Computed values

Li2MgCl4 in Pna21; r2SCAN; ρ_calc: 1.78 g/cm^3; signed distance to the hull of all other phases (positive above): 51 meV atom⁻¹
InPo in Pm-3m; r2SCAN+rVV10; ρ_calc: 8.85 g/cm^3; atomisation energy per atom: 2.58 eV atom⁻¹; density of states at the Fermi level: 0.67 per eV per atom
LiIrAs in P4/nmm; r2SCAN; ρ_calc: 9.35 g/cm^3; signed distance to the hull of all other phases (positive above): 4 meV atom⁻¹; atomisation energy per atom: 4.40 eV atom⁻¹; density of states at the Fermi level: 0.54 per eV per atom
rocksalt HfN, -1.2% biaxial strain in the (110) plane; PBEsol; ρ_calc: 14.22 g/cm^3; average nearest-neighbor distance: 2.224 Å; minimum distance from Hf to its nearest neighbors: 2.224 Å; maximum distance from Hf to its first-shell neighbors: 2.248 Å; lattice strain perpendicular to the (110) planes: 0.934 % [experimental value: unstrained HfN (cubic, Fm-3m): density = 13.8 g/cm³ (298 K)]